Computed values

crystal & symmetry & method & result \\
\hline
Sr$_3$Ge$_2$B$_6$O$_{16}$ & P$\bar{1}$, no. 2 & DFT-r2SCAN & unit cell volume 295.6 Å³; number of formula units Z 1; volume per atom 10.95 Å³ \\
BaH$_2$CdO$_2$Cl$_2$ & P3m1, no. 156 & DFT-HSE06 & unit cell volume 145.9 Å³; number of atoms in the cell 8 \\
Fr$_2$GeH$_6$ & Fm$\bar{3}$m, no. 225 & r²SCANh & unit cell volume (36 atoms) 677.9 Å³ \\
LiRaFeF$_6$ & P312, no. 149 & r²SCAN+U & unit cell volume (Z = 1) 138.5 Å³ \\
Li$_5$Te$_2$I & R3m, no. 160 & HSEsol & unit cell volume (hexagonal axes, Z = 3) 585.8 Å³; volume per atom 24.41 Å³ \\
TaPt$_{12}$Sn$_3$ & P4/mmm, no. 123 & DFT-r2SCAN & unit cell volume 258.9 Å³; number of atoms in the cell 16 \\
Ta$_2$VSi$_6$ & C222, no. 21 & MACE-MPA-0 (machine-learned potential) & unit cell volume 251.4 Å³; number of atoms in the cell 18 \\
HgCdS$_2$ & P3m1, no. 156 & DFT-PBE & unit cell volume 107.0 Å³; number of formula units Z 1; volume per atom 26.75 Å³ \\